Calculated properties

Compound & Space group & Theory & Remark & Result & lab value \\
\hline
CdSe(110) [F4̄3m]/InAs(110) [F4̄3m] interface & - & r²SCAN+rVV10 with HSE06 band edges & - & valence band offset of CdSe with respect to InAs -0.81 eV; conduction band offset of CdSe with respect to InAs 0.29 eV & - \\
Ag₅Ge₂O₆ & P3̄1m, trigonal & r2SCAN & - & compression modulus 157 GPa & - \\
Nd3AgSiS7 & P63 & r2SCAN & - & ω_max 566 cm⁻¹; maximum longitudinal phonon frequency at the Gamma point 565 cm⁻¹; arithmetic mean of the phonon frequencies 210 cm⁻¹; Debye characteristic temperature from the first moment of the phonon spectrum 403 K; largest gap in the vibrational density of states (VDOS) 94 cm⁻¹; zero-point energy (ZPE) 39.1 meV atom⁻¹ & - \\
MgB₃O₃(OH)₅·5H₂O & P1̄, triclinic & r²SCAN+rVV10 & - & ρ_calc 1.94 g/cm^3; ΔE vs. competing phases -3 meV atom⁻¹; cohesion energy 4.49 eV atom⁻¹ & density 1.8 g/cm³ (kurnakovite) \\
Pd₅Zn & Cmmm, orthorhombic & r2SCAN & - & stiffness coefficient c44 75.4 GPa; stiffness coefficient c55 77.6 GPa; stiffness coefficient c66 79.3 GPa & - \\
Mg₇ScRh₂Ag₆ & I4mm, tetragonal & r2SCAN & - & D(E) averaged from about 0.4 eV below to about 0.4 eV above EF 0.315 states/eV per atom; mixing energy relative to Sc₄RhAg₃ and Mg₄RhAg₃ in the P4/mmm structure -28.71 meV atom⁻¹ & - \\
Y₆IrO₁₂ & R3̄, rhombohedral & PBEsol+U & without LO-TO splitting & highest-frequency Γ mode without LO–TO splitting 695 cm⁻¹ & - \\
Sr₂AgWO₆ & C2/m, monoclinic & r2SCAN & - & ΔHf -2.3 eV atom⁻¹ & - \\